Simulation summary

## La2SbH3 in P-3m1
r²SCANh results
unit cell volume: 111.2 Å³
number of formula units Z: 1
volume per atom: 18.54 Å³

## NiFe2 in Cmme
DFT-PBEsol results
volume of the conventional unit cell: 130.1 Å³
number of atoms in the cell: 12
volume per atom: 10.84 Å³

## Ir2MnS4 in Fd-3m
DFT (r2SCAN) results
conventional cell volume: 1019 Å³
number of formula units Z: 8

## Nb8Al in I4/mmm
DFT (r2SCAN) results
cell volume V: 320.4 Å³
number of formula units Z: 2

## Bi3SbTe4Br4 in Cm
MACE-MPA-0+D3(BJ) (machine-learned potential) results
cell volume V: 841.0 Å³
number of atoms in the cell: 24

## AlBSb2 in I-42d
DFT-PBEsol results
unit cell volume (32 atoms): 787.2 Å³
volume per atom: 24.60 Å³

## wurtzite GeSi
r²SCAN+rVV10 results
unit-cell volume: 84.60 Å³
number of formula units Z: 2

## GaIn3AsPSb2 in Cm
r²SCAN+SOC results
unit-cell volume (16 atoms): 470.6 Å³

## FeNiC2O6 in R-3
MACE-MPA-0 (machine-learned potential) results
remark: not the ground state
cell volume (hexagonal axes, Z = 3): 290.6 Å³

## BiLiCs2 in Cmcm
PET-MAD-S 1.6 (machine-learned potential) results
cell volume (16 atoms): 738.9 Å³

## AlOHF2 in Cmm2
DFT (r2SCAN) results
volume of the conventional unit cell: 455.2 Å³
number of formula units Z: 8

## Ta5Se2 in I4/mmm
rev-vdW-DF2 results
unit-cell volume (Z = 2): 263.1 Å³

## rock salt zirconium nitride in Fm-3m
TPSS results
unit cell volume: 96.81 Å³
number of atoms in the cell: 8

## fcc cobalt
DFT-PBE results
conventional cell volume (4 atoms): 43.64 Å³

## CoRuSbTe3 in P21
r²SCAN+rVV10 results
unit cell volume (Z = 2): 254.8 Å³

## Ta2Ti in P4_2/mnm
DFT (r2SCAN) results
conventional cell volume (30 atoms): 531.9 Å³

## ordered LaAl0.5Ga0.5 in Pm
MACE-MPA-0 (machine-learned potential) results
unit cell volume (4 atoms): 114.6 Å³

## Sr2HfTiO6 in Pmm2
DFT-PBEsol results
cell volume V: 129.6 Å³
number of atoms in the cell: 10

## Cd3BeTe4 in P-43m
DFT (LDA) results
conventional cell volume (8 atoms): 235.3 Å³

## Sc2AgAl in P4/mmm
DFT-PBEsol results
unit cell volume (4 atoms): 76.83 Å³
volume per atom: 19.21 Å³

## ordered Hf0.5Ti0.5N in P4/mmm
PET-OMAD-S (machine-learned potential) results
conventional cell volume (4 atoms): 41.78 Å³

## Ti3Pb in P63/mmc
r²SCAN+rVV10 results
unit cell volume (Z = 2): 145.7 Å³

## SrMgRh2Ge2 in P-3m1
hybrid DFT (HSE06) results
cell volume (Z = 1): 116.4 Å³

## Al3LaC3 in P6_3/mmc
r²SCAN+rVV10 results
conventional cell volume (Z = 2): 187.7 Å³